DFT results

With r2SCAN meta-GGA, we obtain for PdAu₄Sn (C2/m) (biaxial ε∥ = +2.25%, (010) plane) a d_max from Pd to its first coordination shell of 3.098 Å and a strain component in the direction normal to (010) of -3.519 %.